DFT results

Formula  Space group  System  Method  Remark  Frequency of the lowest Γ-point optical mode (negative values denote imaginary frequencies) [cm⁻¹]
HInSe2  R3m  -  PBEsol+D3(BJ)  doubtful  111.4
Al$_{4}$N$_{3}$P  Pm  -  DFT-PBEsol  -  151.7
Ge5SSe3Te  I4mm  -  DFT-PBEsol  -  -97.52
Nb$_{2}$MoCrN$_{4}$  P$\bar{6}$m2  -  SevenNet-l3i5 (machine-learned potential)  -  -78.94
Zr$_{3}$InN  Pm$\bar{3}$m  -  DFT-HSE06  -  21.89
VCrB2  Amm2  at 5 GPa  PET-MAD-S 1.6 (machine-learned potential)  -  285.7
Pt4Pd3In  I4/mmm  on the lattice of Pt4Pd3Al  DFT-r2SCAN  -  82.52
Ti$_{5}$Pd  Cmmm  +2% strain applied along the [100] axis  MACE-MPA-0 (machine-learned potential)  -  49.38